- CuHf2Si2 in C2/m: r2SCAN meta-GGA calculated band gap in the presence of spin-orbit coupling 0.00 eV
- VSc2MnO6 in P1: r2SCAN+U mean Mn Bader volume 9.9 Å^3, mean Sc Bader volume 8.5 Å^3, mean V Bader volume 7.1 Å^3, mean O Bader volume 12.9 Å^3
- Zr2AuGa2 in P4/mbm: r2SCAN meta-GGA average interband contribution to Im(ε) in the 800–2500 nm range 28
- RuCa2O5 in P-1: r2SCAN meta-GGA calculated energy band gap 0.3 eV
- Mg2GeO4 in Fd-3m, boron substitutional on germanium (B_{Ge}), 1 in 8: HSE06 hybrid DFT total spin magnetic moment of the cell 1 μ_B, highest spin moment of any atom 0.205 μ_B
- a-Si0.59Al0.32Zr0.09O1.079N0.508: r2SCAN+rVV10 (remark: a learned potential made the glass) ρ 3.043 g/cc, elastic modulus 132.438 GPa, average coordination number of the cations 4.220, average nearest-neighbor bond length 1.779 Å, formation energy relative to the pure elements -2.414 eV/atom
- PdIrBaO6 in P312, -2.4% biaxial strain in the (0001) plane, other dimensions held: r2SCAN meta-GGA highest spin moment of any atom 1.214 μ_B, energy relative to the unstrained structure 15.39 meV atom⁻¹, average in-plane stress (tensile positive) -7.184 GPa
- Dy3WO9B in P63: HSE06 hybrid DFT ion-clamped dielectric constant 3.92, refractive index n 1.98, birefringence δ 0.024, electronic zero-frequency reflectivity R(0) 0.108, clamped-ion polarisability 19.4 Å³ per formula unit
- Ga3NAs2 in C2221, lead substitutional on gallium (Pb_{Ga}) (next to 2 N), 1 in 12: HSE06 hybrid DFT calculated HOMO-LUMO energy gap ΔEHL 0.000 eV
- L12 Ni3Ge in Pm-3m: r2SCAN meta-GGA a 3.534 Å, mass density 9.355 g/cc, ⟨dNN⟩ 2.499 Å, mean nearest-neighbour (NN) distance of germanium for a coordination number of 12 2.499 Å [lab value: a = 3.556 Å (Cu3Au type)]
- TeS in P1: r2SCAN+rVV10 and r2SCAN (remark: signs depend on the cell's orientation) piezo constant e11 -1.41 C/m², piezo constant e12 0.31 C/m², piezo constant e13 -0.34 C/m², piezo constant e14 -0.23 C/m², piezo constant e15 0.12 C/m², piezo constant e16 0.15 C/m²
- MgSO4 in Cmcm: r2SCAN meta-GGA electron effective mass along [100] 0.44 m_0, electron effective mass me* along the b direction 0.52 m_0, electron effective mass along [001] 0.57 m_0
- half-Heusler TiRhSb in F-43m, holes: r2SCAN + spin-orbit coupling (remark: The undoped crystal's own electrons and holes change the coefficient by 10 μV/K or more up to 10¹⁹ per cm³ at 900 K, and the second set's often at heavier doping and lower temperature too. Those values hang on the gap, and on giving electrons and holes the same relaxation time) 900 K Seebeck coefficient when doped to 1e+18 carriers per cubic centimeter 250 μV K⁻¹, 900 K Seebeck coefficient when doped to 1e+19 carriers per cubic centimeter 545 μV K⁻¹, 900 K Seebeck coefficient when doped to 1e+20 carriers per cubic centimeter 378 μV K⁻¹, 900 K Seebeck coefficient when doped to 1e+21 carriers per cubic centimeter 199 μV K⁻¹
- Ir4YCaGe4 in P4/mmm: r2SCAN meta-GGA absorption cross section per particle volume (C_abs/V) for a small sphere immersed in water, 400 to 700 nm 17 μm²/μm³, absorption cross section per particle volume (C_abs/V) for a small sphere immersed in water, 700 to 1350 nm 5.7 μm²/μm³
- Ni2MoTi3 in P4/mmm: DFT-LDA electronic density of states near the Fermi level (within about 0.2 eV) 1.185 states/eV per atom
- PtHoSi in Pnma: r2SCAN meta-GGA a-axis resistivity at 300 K 49 uOhm cm, ρb(300 K) 22 uOhm cm, ρc(300 K) 37 uOhm cm
- Sc5Re2C7 in Cmmm: r2SCAN meta-GGA elastic constant C44 135 GPa, elastic constant C55 77.8 GPa, elastic constant C66 97.0 GPa
- MoY2O6 in C2/c, at 600 K: r2SCAN meta-GGA lattice heat conductivity 1.9 W/m-K, κ_lat without phonon-isotope scattering 1.9 W/m-K, lattice thermal conductivity at a crystallite size of 100 nm 1.8 W/m-K, lattice thermal diffusivity (D_lat) 0.65 mm²/s, isochoric heat capacity Cv 3.00 MJ/(m³ K), heat-capacity-weighted relative anharmonic linewidth (% of phonon frequency) 5.0
- Y3TeO7 in Cmcm: HSE06 hybrid DFT calculated band gap in the presence of spin-orbit coupling 0.00 eV
- Hf2BaO5 in C2/m, chlorine substitutional on oxygen (Cl_{O}), site 4i at 0.3 0 0.62, in the growth that favours it most: r2SCAN with HSE06 band edges (remark: further charges may be stable) formation energy E_f of the defect with charge +1 for a Fermi level at the top of the valence band -3.16 eV
- α-PbO2-type CaCl2: r2SCAN+rVV10 mh* (∥ a) 1.8 m_0, m*h,∥c 7.3 m_0, hole effective mass along the b axis 8.6 m_0
- La2PdPt3As4 in P-4m2: r2SCAN meta-GGA NN Pt–As separation 2.49 Å, NN Pd–As separation 2.58 Å, NN La–Pd separation 3.31 Å
- VTaO4 in P2/c: HSE06 hybrid DFT size of the largest magnetic moment inside any vanadium atomic sphere 1.54 μ_B
- NiGe (101) deposited on InSe (0001) (P63/mmc): r2SCAN+rVV10 shortest interatomic distance across the interface 2.36 Å, interfacial dipole -0.13 eV